Computed values

Calculations on monoclinic AuCl3 (P21/c, #14) with r2SCAN+D3(BJ) yield a cell volume V (16 atoms) of 414.2 Å³. Calculations on tetragonal NbPt8 (I4/mmm, #139) with MACE-MPA-0 (machine-learned potential) yield a cell volume V of 284.4 Å³ and a number of atoms in the cell of 18. Calculations on tetragonal KMnFeP2 (P42/mmc, #131) with r2SCAN+rVV10 yield a cell volume V (Z = 2) of 202.9 Å³. Calculations on Heusler Ni2HfAl (Fm-3m) with BLYP yield a cell volume V (Z = 4) of 234.4 Å³. With DFT (r2SCAN), we obtain for tetragonal Mn9Ga4Al3 (P4/mmm, #123) a cell volume V (16 atoms) of 223.4 Å³. With DFT-PBE, we obtain for hexagonal Ni6GeSi2 (P-62m, #189) a cell volume V (9 atoms) of 102.9 Å³. With optB86b-vdW, we obtain for cubic La2AgHg (Fm-3m, #225) a cell volume V (16 atoms) of 448.4 Å³. With r2SCAN+U, we obtain for rhombohedral Na3CuF6 (R-3, #148) a cell volume V (hexagonal axes) of 1472 Å³ and a number of atoms in the cell of 120.